Simulation summary

Ni5Rh2Pd2 (No. 2) by r2SCAN + spin-orbit coupling -> magnetic anisotropy energy density 0.67 MJ/m³, magnetocrystalline anisotropy energy 0.067 meV per magnetic atom, magnetocrystalline anisotropy field μ₀H_A 2.4 T, dimensionless magnetic hardness (κ) 1.32, theoretical maximum energy product 96 kJ/m³, total spin magnetisation (μ₀M_spin) 0.70 T
TaFePd14 (No. 123) by r2SCAN + spin-orbit coupling -> magnetic anisotropy energy density -0.24 MJ/m³, magnetocrystalline anisotropy energy -0.36 meV per magnetic atom, total spin magnetisation (μ₀M_spin) 0.23 T
WCrB2 (No. 38) by r2SCAN + spin-orbit coupling -> magnetic anisotropy energy density 3.84 MJ/m³, magnetocrystalline anisotropy energy 0.91 meV per magnetic atom
V6MoRu5 (No. 65) by r2SCAN + spin-orbit coupling -> magnetic anisotropy energy density 0.0080 MJ/m³, magnetocrystalline anisotropy energy 0.0014 meV per magnetic atom, total spin magnetisation (μ₀M_spin) 0.22 T
Zr5VRu4 (No. 123) by r2SCAN + spin-orbit coupling -> magnetic anisotropy energy density 0.080 MJ/m³, magnetocrystalline anisotropy energy 0.088 meV per magnetic atom
V4MoSb4 (No. 87) by r2SCAN + spin-orbit coupling -> magnetic anisotropy energy density -0.23 MJ/m³, magnetocrystalline anisotropy energy -0.062 meV per magnetic atom
Mo2Cr3B2 (C2/m) by r2SCAN + spin-orbit coupling -> magnetic anisotropy energy density 0.30 MJ/m³, magnetocrystalline anisotropy energy 0.048 meV per magnetic atom
Ti5Mn2Ga (No. 139) by r2SCAN + spin-orbit coupling -> magnetic anisotropy energy density 0.099 MJ/m³, magnetocrystalline anisotropy energy 0.025 meV per magnetic atom, magnetocrystalline anisotropy field μ₀H_A 0.71 T, dimensionless magnetic hardness (κ) 1.00, theoretical maximum energy product 25 kJ/m³, total spin magnetisation (μ₀M_spin) 0.35 T